Sb0.57Te0.43 glass by r2SCAN+rVV10 (remark: a learned potential made the glass) => density 5.996 g/cm³, Young's modulus 24.120 GPa, mean coordination 2.813, mean bond length 2.907 Å, formation energy 0.044 eV/atom
Sc3IrZn in Cmcm by DFT (r2SCAN) => bulk modulus 94 GPa
orthorhombic dicalcium germanide by HSE06+SOC => undoped conductivity over relaxation time (600 K) 0.0036 ×10¹⁸ per Ω m s, undoped conductivity over relaxation time (900 K) 0.072 ×10¹⁸ per Ω m s
niobium nitride deposited on CdZnTe2(001) by r2SCAN with HSE06 band edges (remark: this method failed a lab check: a barrier's change between two contacts on one III–V crystal; this method failed a lab check: a barrier's change between two nitrides or other such compounds on Si or Ge) => electron barrier 1.22 eV
palladium disulfide in P2_1/c by r2SCAN+SOC => valence spin splitting 0.00 meV, valence spin splitting coefficient α 0.00 eV Å, conduction spin splitting 0.00 meV, conduction spin splitting coefficient α 0.00 eV Å
FH6N2Rb in C2/c by r2SCAN+SOC => valence spin splitting 0.00 meV, valence spin splitting coefficient α 0.00 eV Å, conduction spin splitting 0.00 meV, conduction spin splitting coefficient α 0.00 eV Å
ZnWN2 in P63mc, electrons by r2SCAN+SOC (remark: The undoped crystal's own electrons and holes change the coefficient by 10 μV/K or more up to 10²⁰ per cm³ at 300 K, up to 10²⁰ at 600 K and up to 10²⁰ at 900 K, and the second set's often at heavier doping and lower temperature too. Those values hang on the overlap, and on giving electrons and holes the same relaxation time. r2SCAN can close a real gap. HSE06 gives these bands a gap of 0.35 eV) => Seebeck coefficient at 600 K (doping 1e+18 per cm³) -81 μV/K, Seebeck coefficient at 600 K (doping 1e+19 per cm³) -92 μV/K, Seebeck coefficient at 600 K (doping 1e+20 per cm³) -149 μV/K, Seebeck coefficient at 600 K (doping 1e+21 per cm³) -89 μV/K
K3PbIn3I8 in R-3m by r2SCAN+rVV10 => volume 45 Å³ per atom
SrIrIn2 in Cmcm, (001) surface, 4.0 Å film by DFT (r2SCAN) => mean distance to the nearest neighbour 2.774 Å, distance between the film's outermost nuclei 3.090 Å, shortest distance between two atoms 2.709 Å
EuLuPd2 in P4/mmm by DFT (r2SCAN) => resistivity times mean free path along worst axis 14.8 ×10⁻¹⁶ Ω m², spin polarisation of current -14 %
Ge3Te4 in C2/m by r2SCAN+rVV10 => elastic constant (C46) 1.0 GPa
silver zinc fluoride (Ag2Zn3F8) in C2/m by hybrid DFT (HSE06) => calculated band gap 3.6 eV
intermetallic Sc3Ru2PdIn3 in P-62m by DFT (r2SCAN) => interband ε2 (0.5 eV) 91, interband ε2 (0.75 eV) 63, interband ε2 (1 eV) 36, interband ε2 (1.25 eV) 23, interband ε2 (1.5 eV) 15, interband ε2 (2 eV) 17
radium iron plutonium oxide (Ra2FePuO6) in Fm-3m by r2SCAN+U => calculated least direct gap 1.66 eV, calculated band gap with spin-orbit coupling 1.73 eV
Zn6Ag2B in Fm-3m by PET-MAD-S 1.6 (machine-learned potential) (remark: doubtful: the cell is unstable against strain in DFT) => elastic constant C11 159.4 GPa, elastic constant C12 57.33 GPa, elastic constant C44 -6.99 GPa
amorphous Zn52Al25Ge15In8 oxide by r2SCAN+rVV10 (remark: a learned potential made the glass; this method failed its lab check; its conductivities tend to be low) => Allen-Feldman thermal conductivity at 300 K 0.753 W/(m K), thermal diffusivity at 300 K 0.300 mm²/s